Computed values

At the r²SCAN+rVV10 with HSE06 band edges level, a ScAl₃C₃ (0001)/CaF₂ (111) junction shows a VBO (ScAl₃C₃ − CaF₂) of 8.13 eV and a CBO (ScAl₃C₃ − CaF₂) of -0.632 eV.
According to r²SCAN+rVV10 with HSE06 band edges, a hexagonal MoS₂ (0001)/rhombohedral Al₂O₃ (0001) junction has a VBO (MoS₂ − Al₂O₃) of 1.37 eV and a CBO (MoS₂ − Al₂O₃) of -5.38 eV.
According to r²SCAN+rVV10 with HSE06 band edges, F-43m InSb(110) on I-42d CuInSe2(110) has a VBO (InSb − CuInSe₂) of 0.620 eV.
At the r²SCAN+rVV10 with HSE06 band edges level, an InN (112̄0)/V₂Se₉ (110) junction shows a VBO (InN − V₂Se₉) of -0.388 eV and a CBO (InN − V₂Se₉) of -1.24 eV.